Crystal	Symmetry	Method	Bulk modulus B0 [GPa]
Sr6AgZn	I4/mmm	DFT (r2SCAN)	18
orthorhombic Cu2CoO3	Pmmn, orthorhombic	DFT (r2SCAN)	117
tetragonal RbIn4I5	I4/m, tetragonal	PBE0+SOC	13
trigonal MoNb4CN4	P3m1, trigonal	DFT (PBEsol)	335